Calculated properties

When the scandium aluminum antimonide Sc2AlSb3 in P-6m2 is calculated with DFT-PBEsol, the volume of the unit cell (Z = 1) is 146.1 Å³.

When zinc-blende GaN is calculated with DFT-PBEsol, the volume of the unit cell is 91.09 Å³, the number of atoms in the cell is 8 and the volume per atom is 11.39 Å³.

When intermetallic AgPtNiZn in I-4m2 is calculated with AM05, the volume of the unit cell is 110.1 Å³ and the number of atoms in the cell is 8.

We ran DFT-HSE06 on the lithium aluminum sulfide LiAlS2 in R-3m and found that its volume of the unit cell (hexagonal axes, 12 atoms) is 189.1 Å³.

When the copper gallium sulfide Cu3GaS6 in Cmmm is calculated with MS-B86bl (remark: doubtful: it relaxed to a cell whose proportions differ from the given one's by over 8%), the volume of the unit cell (20 atoms) is 368.5 Å³.

We ran GFN1-xTB (tight binding) on Ge3Si in R3m and found that its volume of the unit cell (hexagonal axes) is 284.8 Å³ and its number of formula units Z is 3.

When intermetallic LuAg4 in I4/m is calculated with PET-OMat-S (machine-learned potential), the volume of the unit cell (Z = 2) is 190.6 Å³.

We ran DFT-PBEsol on rock-salt ZrN and found that its volume of the unit cell is 94.48 Å³ and its number of formula units Z is 4.

When the cesium zinc bromide CsZnBr3 in C2/m is calculated with DFT-r2SCAN, the volume of the unit cell (Z = 4) is 726.0 Å³.

When intermetallic Ag2Cu2Al in I4mm is calculated with SevenNet-0 (machine-learned potential), the volume of the unit cell is 149.9 Å³, the number of formula units Z is 2 and the volume per atom is 14.99 Å³.

When intermetallic CoNiSn6 in R-3 is calculated with optPBE-vdW, the volume of the unit cell (hexagonal axes, 24 atoms) is 570.5 Å³.

We ran DFT-r2SCAN on Ca2Rh2SnSiN2 in P21/m and found that its volume of the unit cell is 279.4 Å³ and its number of formula units Z is 2.

We ran PET-OMAD-S (machine-learned potential) on WMoO6 in Cmm2 and found that its volume of the unit cell is 446.9 Å³, its number of formula units Z is 4 and its volume per atom is 13.97 Å³.

We ran DFT-HSE06 on BaCaSr4In2O2 in I4/mmm and found that its volume of the unit cell is 563.9 Å³ and its number of formula units Z is 2.

When Na2PtBr6 in P21/c is calculated with r2SCAN+rVV10, the volume of the unit cell is 478.3 Å³ and the number of atoms in the cell is 18.

When the lithium plutonium oxide Li8PuO6 in R-3 is calculated with DFT-r2SCAN, the volume of the unit cell (hexagonal axes) is 429.8 Å³, the number of atoms in the cell is 45 and the volume per atom is 9.550 Å³.

We ran r2SCAN+rVV10 on Na2TlPt3Ir3B7N7Te12 in P3 and found that its volume of the unit cell (35 atoms) is 728.0 Å³ and its volume per atom is 20.80 Å³.

We ran DFT-r2SCAN on the yttrium copper sulfide YCuS2 in P21/c and found that its volume of the unit cell (Z = 4) is 297.3 Å³.

We ran MS0 on Li2RaTiSe4 in I-42m and found that its volume of the unit cell (16 atoms) is 435.3 Å³.

We ran DFT (LDA) on ordered MnAl0.5Ga0.5 in P4/mmm (remark: doubtful: it relaxed to a cell whose proportions differ from the given one's by over 8%) and found that its volume of the unit cell is 48.92 Å³, its number of atoms in the cell is 4 and its volume per atom is 12.23 Å³.

We ran GFN1-xTB (tight binding) on the tungsten sulfide W2S3 in P21/m and found that its volume of the unit cell is 170.6 Å³ and its number of atoms in the cell is 10.

We ran HSE06+D3(BJ) on AsF3 in Pna21 and found that its volume of the unit cell (16 atoms) is 261.8 Å³ and its volume per atom is 16.36 Å³.

When wurtzite InN in P63mc is calculated with SevenNet-l3i5 (machine-learned potential), the volume of the unit cell is 64.45 Å³ and the number of formula units Z is 2.

We ran HSE06+D3 on YMgCI in P-3m1 and found that its volume of the unit cell (Z = 2) is 165.0 Å³.